First-principles data

Q: What does G0W0@r²SCAN give for Sr2AlNbO6 (Fm-3m)?
A: The bandgap calculated with G0W0 is 5.12 eV.

Q: What does G0W0@r²SCAN give for MgZn2Te3 (Imm2) (against: water)?
A: The bandgap calculated with G0W0 is 2.94 eV.